Simulation summary

- Gd3CsNa2S6 [C2/m]: B3PW91 theoretical energy gap 3.30 eV